Computed values

Compound	Space group	System	Functional	Remark	E_vac − E_CBM [eV]
double perovskite Nd2CoMnO6	-	(010) surface, O-terminated, with O and Nd beneath, from the bulk band edges	r2SCAN+U	4f levels left out	4.2
CdSnGe2O6	C2/c	(010) surface, 10.0 Å thick film	r²SCAN	-	3.9
Cu2HgO4	I4_1/amd	(105) surface, O-terminated, with HgO (out of HgO3), 2 Cu (out of 3 Cu) and HgO3 beneath, from the bulk band edges	HSE06	-	5.3
Ga3N2P	Cmc2_1	(110) surface, 10.2 Å thick film	TASK	-	3.1
SrLaCuSe3	P2_1/m	(010) surface, 8.2 Å thick film	HISS+SOC	-	2.7
alpha-Zn3(PO4)2	-	(11-2) surface, Zn-terminated, with ZnO2 beneath, from the bulk band edges	r²SCAN	-	3.5
K2CdGeSe4	I-42m	(001) surface, 10.2 Å film	r²SCAN	-	5.3
InAl4As3Sb2	Imm2	(010) surface, 8.4 Å film	GGA-PBEsol	-	4.2
Cu2CdSiTe2S2	C2	(110) surface, terminated by a half layer of Cd, with Te beneath, from the bulk band edges	r²SCAN	-	3.7
CsNa2H3	Immm	(100) surface, 8.2 Å thick film	r²SCAN	-	0.5
InSbSSe2	-	Se_In (q = 0) in a sheet, 35-atom supercell	r2SCAN+D3(BJ)	doubtful	4.6
Dy2O3	P-3m1	(0001) surface, O-terminated, with Dy beneath, from the bulk band edges	r²SCAN	4f levels left out	1.8
TlNi3O6	C2/m	(010) surface, 12.7 Å thick film	r2SCAN+rVV10	-	5.5
MgRuO4	P2_1/c	(001) surface, 5.0 Å thick film	HSE06	doubtful: this k-mesh is coarse for a metal	5.1
SrCaVF6	P-31c	(10-12) surface, terminated by 2 F, with F beneath, from the bulk band edges	r2SCAN+U	-	1.4
SmBO3	P-1	(100) surface, terminated by 2 O, with Sm beneath, from the bulk band edges	HSE06	4f levels left out	-0.2